r2SCAN run on ZrTiSi (I4/mmm), +2.4% biaxial strain in the (001) plane (remark: without LO-TO splitting) finished: highest phonon wavenumber at q = 0 (without LO–TO splitting) = 336 cm⁻¹
HSE06 run on WO3 (P-421m), -1.6% uniaxial strain along [001] (remark: doubtful) finished: hole effective mass m_h* harmonically averaged over directions = 1.607 mₑ
r2SCAN run on cubic Ir₃Ga₇ (Im3̄m) finished: density of states at the Fermi energy = 0.32 per eV per atom
r²SCAN+rVV10 run on monoclinic NpOF₃ (C2/m) finished: electron effective mass at 5° from the normal to the bc plane = 6.2 mₑ
r²SCAN+U run on Ca2NiCoSi4O12 (C2) finished: rms displacement of Ca along the a axis at 298 K = 0.101 Å, root-mean-square displacement of calcium atoms along b at 298 K = 0.076 Å, rms thermal displacement of Ca atoms parallel to c at 298 K = 0.084 Å, rms displacement of Ni along the a axis at 298 K = 0.068 Å, root-mean-square displacement of nickel atoms along b at 298 K = 0.069 Å, rms thermal displacement of Ni atoms parallel to c at 298 K = 0.065 Å
r2SCAN run on tetragonal Cs₂TiClBr₅(1 0 0) slab (I4mm), 3.7 Å thin film finished: surface IP = 6.53 eV
HSE06 with spin-orbit coupling run on orthorhombic Li₂AgSb (Cmcm) finished: theoretical VBM–CBM gap = 0.58 eV
r²SCAN+rVV10 run on cubic GaN(110)/BaF₂(110) junction, lattice match 2 finished: work per unit area to separate the interface into two free surfaces = 0.711 J/m^2, shortest interatomic distance across the interface = 1.91 Å, interface dipole = 2.08 eV
HSEsol run on monoclinic Cu₈In₇CrSe₈S₈ (C2) finished: maximum local magnetic moment = 2.93 μ_B, spontaneous magnetization = 0.05 T
GW (G₀W₀@r²SCAN) run on monoclinic MgZn₃W₄O₁₆ (P2) finished: VBM quasiparticle weight Z = 0.76, Z factor at the conduction band edge = 0.80, theoretical energy gap including spin-orbit interaction = 4.73 eV
r2SCAN run on monoclinic Au₂InGa₂ (P2₁/m) finished: interband contribution to ε_2 at 0.5 eV = 121, interband contribution to ε_2 at 0.75 eV = 70, interband contribution to ε_2 at 1 eV = 53, interband contribution to ε_2 at 1.25 eV = 42, interband contribution to ε_2 at 1.5 eV = 36, interband contribution to ε_2 at 2 eV = 26
r2SCAN run on orthorhombic Sc₂AuSi (Amm2) finished: N(E_F) with SOC = 0.32 per eV per atom
r²SCAN + SOC run on orthorhombic CuPtGaO₄ (Imma), electron transport (remark: The undoped crystal's own electrons and holes change the coefficient by 10 μV/K or more up to 10¹⁹ per cm³ at 600 K and up to 10²⁰ at 900 K, and the second set's often at heavier doping and lower temperature too. Those values hang on the gap, and on giving electrons and holes the same relaxation time. r2SCAN usually makes a gap too narrow. HSE06 gives these bands a gap of 1.43 eV) finished: highest power factor normalised by the relaxation time at 300 K = 13 ×10¹⁰ W/(m K² s), highest power factor normalised by the relaxation time at 600 K = 34 ×10¹⁰ W/(m K² s), highest power factor normalised by the relaxation time at 900 K = 51 ×10¹⁰ W/(m K² s)
r2SCAN run on tetragonal CaB₂C (P4₂/mbc) finished: ρλ along the worst axis = 78.5 ×10⁻¹⁶ Ω m²
r²SCAN+SOC run on trigonal Zr₃TiC₂Sn₂ (P3m1), under uniaxial strain of +2.4% in the [112̄0] direction finished: electronic DOS in a window of about ±0.2 eV centered on the Fermi energy = 0.410 states/eV per atom
r2SCAN run on colquiriite-type LiCaGaF₆ finished: mean atoms-in-molecules (AIM) charge on Li = 0.92 e, mean atoms-in-molecules (AIM) charge on Ca = 1.72 e, mean atoms-in-molecules (AIM) charge on Ga = 2.20 e, mean atoms-in-molecules (AIM) charge on F = -0.81 e